Computed values

r2SCAN+rVV10 run on SnHgAs2 [I-42d, #122], 119Sn Mössbauer spectrum finished: isomer shift against CaSnO3 or SnO2 (Sn) = 1.87 mm/s, quadrupole splitting (Sn) = 0.01 mm/s, field gradient's asymmetry (Sn) = 0.00
r2SCAN with HSE06 band edges run on ZrMg6O8 [Fm-3m, #225], oxygen-site fluorine (F_O), Wyckoff position 24e at (0.24, 0, 0) (remark: further charges may be stable; The perfect crystal gains by a distortion that a defect or a carrier set off in another calculation, so it is probably unstable at 0 K, and these numbers are for the undistorted form) finished: emission width at 300 K (hole capture at charge 0) = 0.78 eV
DFT (PBEsol) run on Cd3BeSTe3 [P3m1, #156] (remark: without LO-TO splitting) finished: top optical phonon = 483 cm⁻¹
DFT (r2SCAN) run on MnMgAs [P4/nmm, #129] finished: field gradient Vzz (Mg) = -1.36 ×10²¹ V/m², field gradient's asymmetry (Mg) = 0.09, quadrupole coupling size (Mg) = 6.54 MHz, highest NQR line (Mg) = 1.96 MHz, field gradient Vzz (Mn) = 1.88 ×10²¹ V/m², field gradient's asymmetry (Mn) = 0.18